Computed values

UCm6O12 (R-3) by r²SCAN → calculated smallest direct gap 0.88 eV
BaCo2V2O8 (I41/acd) by HSE06 → calculated smallest direct gap 3.81 eV
Ca3LaAs3 (P2_13, No. 198) by HSE06 → calculated smallest direct gap 1.69 eV, calculated energy gap including spin-orbit interaction 1.60 eV
γ-trigermanium tetranitride, on the r2SCAN structure by G0W0@HSE06 → calculated smallest direct gap 3.94 eV